Computed values

formula & symmetry & theory & RPA equilibrium volume [Å³/atom] \\
\hline
OsRe4C & P-6m2, No. 187 & the RPA on the volume (on r2SCAN's orbitals) & 12.92 \\